First-principles data

Crystal	Space group	Case	Method	Remark	Result
B2 SmZn (1 1 1) surface	-	top layer half a layer of Zn, then Sm	r²SCAN	-	direction-averaged surface stress (tensile positive) 1.2 N/m
Na₂Lu(CO₃)(PO₄)	No. 11	-	r²SCAN	-	P 3p orbital occupancy per atom 1.0; occupied P 3p band center relative to the valence band maximum -5.57 eV; O 2p orbital occupancy per atom 4.9; occupied O 2p band center relative to the valence band maximum -3.04 eV
Ag₂HgGeO₄	No. 42	-	r²SCAN	-	plasma frequency 0.47 eV; RMS Fermi velocity 2.17 ×10⁵ m/s; ρλ 729 ×10⁻¹⁶ Ω m²; plasma frequency along the direction where it is lowest 0.35 eV; ħω_p (max) 0.61 eV; product of resistivity and electron mean free path along the most favourable axis 469 ×10⁻¹⁶ Ω m²
ScNiCu	No. 74	He interstitial defect (Heᵢ)	r²SCAN	-	single-atom helium binding energy in the host -2.68 eV; volume change on inserting one He atom 7.4 Å³; change in total magnetic moment of the cell on adding one He atom 0.00 Bohr magnetons
Y2HfAl9	P4/mmm	-	r²SCAN	-	D(EF) 0.24 per eV per atom
Ni₂Fe₃Sn(PO₄)₆	No. 146	-	r2SCAN+U	-	elastic constant C15 1.7 GPa
Sr₂CaAl₂P₄	No. 12	-	r²SCAN	-	mean Sr on-site force constant 61 N/m; mean Ca on-site force constant 96 N/m; mean Al on-site force constant 151 N/m; mean P on-site force constant 123 N/m
tetragonal InGaSb₂(100) [zincblende (110)]/chalcopyrite AgInTe₂(110) heterointerface	-	-	r2SCAN+rVV10 with HSE06 band edges	not checked against measurements	barrier height for holes going from the film to the substrate 0.50 eV; barrier height for electrons going from the substrate to the film -0.19 eV